First-principles data

## Au3Ag3Al2 (P-62m), neutral antisite Au on the Ag sublattice, supercell size: 24 atoms, reference: pure elements
HSE06 results
remark: doubtful: it includes the strain energy of another functional's geometry
defect formation energy: 0.01 eV

## BaPr2Ti3O10 (Cmcm)
r2SCAN shifted to the HSE06 gap results
remark: 4f levels left out
lowest photon energy with direct absorption coefficient α_dir ≥ 1 μm⁻¹: 4.23 eV
calculated offset of the absorption onset above the band gap: 0.71 eV
lowest photon energy with direct absorption coefficient α_dir ≥ 10 μm⁻¹: 4.85 eV
direct absorption coefficient at 589 nm: 0.00 per μm
ideal PCE at 0.5 μm absorber thickness (direct transitions only): 0.1 %

## Mg2InB2 (R-3m), spin-orbit: if heavy
phonons alone in r2SCAN, at 300 K results
phonon contribution to the electrical resistivity at room temperature at the r2SCAN level, with any spin-orbit coupling (SOC) correction included: 8.92 μΩ cm
electron λ_mfp (300 K, r2SCAN, any SOC correction applied): 14.1 nm

## Y2SnGe2 (P4/mbm)
r²SCAN results
Bader partial charge averaged over Y sites: 1.60 e
Bader partial charge averaged over Sn sites: -0.56 e
Bader partial charge averaged over Ge sites: -1.33 e

## C14H17N3O4 (P-1)
r2SCAN+rVV10 results
ΔE_hull: 173 meV per atom
cohesive energy: 4.85 eV atom⁻¹
crystal density: 1.44 g/cm³

## Hf6CP2 (P21/c)
r²SCAN results
EFG V_zz (C): 0.95 ×10²¹ V/m²
EFG asymmetry parameter η at the C site: 0.45
EFG V_zz (P): -2.35 ×10²¹ V/m²
EFG asymmetry parameter η at the P site: 0.71

## δ-NbNi3
r²SCAN results
λ_e-ph: 0.29
relative contribution of the three lowest phonon branches to λ: 23 %
superconducting transition temperature: 0.00 K
T_c (anisotropic): 0.00 K
electronic specific heat coefficient γ including electron-phonon enhancement: 7.9 mJ/(K² mol of formula units)
Fermi-level density of states g(E_F) summed over spin: 0.65 per eV per atom

## YCo2Ga3 (Cmcm)
r²SCAN results
shear modulus: 52 GPa
Young's modulus E: 136 GPa

## Sc4Ag2InAl (R-3m)
r²SCAN results
Sc–Ag nearest-neighbor distance: 2.90 Å
Sc–Al nearest-neighbor distance: 2.94 Å
Sc–In nearest-neighbor distance: 3.01 Å

## Nd4Cd3 (R-3)
r²SCAN results
remark: 4f moments left out
magnetic moment: 0.28 μ_B/atom

## HfAl2F8 (C2/m)
GW (G₀W₀@HSE06) results
calculated minimum vertical band gap: 6.709 eV

## CaRuIrAs2 (I-4m2)
r²SCAN results
L*: 73
CIELAB a*: 3
b* coordinate in CIELAB colour space: 1
C*: 3

## a-SiO2-CaO (molar ratio 79:21)
r2SCAN+rVV10 results
remark: a learned potential made the glass
electronic dielectric constant ε_el: 2.34
ε_s: 5.55

## Ca2ZnF8 (P-1)
r²SCAN results
single-crystal elastic constant C44: 36.7 GPa
single-crystal elastic constant C55: 21.8 GPa
single-crystal elastic constant C66: 26.4 GPa
single-crystal elastic constant C14: 5.7 GPa
single-crystal elastic constant C15: -5.5 GPa
single-crystal elastic constant C16: 1.9 GPa

## ScCoPtIn (F-43m)
r²SCAN results
Fermi-level DOS projected onto Sc 3d orbitals (per eV per Sc atom): 0.40
Fermi-level DOS projected onto Co 3d orbitals (per eV per Co atom): 0.18
Fermi-level DOS projected onto Pt 5d orbitals (per eV per Pt atom): 0.11
Fermi-level DOS projected onto In 5s orbitals (per eV per In atom): 0.027
Fermi-level DOS projected onto In 5p orbitals (per eV per In atom): 0.23

## ordered Al0.5Ga0.5N (P3m1), m/n superlattice, m = 4, n = 4
PBEsol results
calculated band-gap energy: 2.41 eV